DFT results

[HSE06] NaBiO3 in P-31c, #163: net moment = 0.00 μB/formula unit
[r²SCAN] CsNbMoN4 in P31c, #159: magnetic moment = 0.00 μB per formula unit
[HSE06] KNa11Rh6F36 in P321, #150 (remark: the magnetic order is undecided): total magnetic moment = 0.00 μB/formula unit
[r²SCAN] LiMnTe2 in P4/mmm: net magnetic moment = 4.03 μB per formula unit
[r²SCAN] SmThN2 in R-3m, #166 (remark: 4f moments left out): magnetic moment per formula unit = 0.00 μB
[BEEF-vdW] MgNi3PdAg4 in Imm2, #44 (remark: another spin order may be lower): magnetic moment per formula unit = 0.72 μB
[r2SCAN+U] Ba3CaLaFe5O13 in P4/mmm: total spin moment = 0.00 μB/formula unit
[GGA-PBEsol] CuAl2O4 spinel: net magnetic moment = 1.00 μB per formula unit
[r2SCAN+U] Cu2CoO3 in C2/m, #12: net magnetic moment = 0.00 μB per formula unit
[r²SCAN] MgCu2-type PuNi2 (remark: other calculations of this phase find no net moment): net magnetic moment = 5.12 μB/formula unit
[r²SCAN] YbLuGa4 in P-3m1, #164: total spin moment per formula unit = 0.00 μB
[r²SCAN] MgCo3V4O12 in Im-3, #204 (remark: another spin order may be lower): net magnetic moment = 13.0 μB/formula unit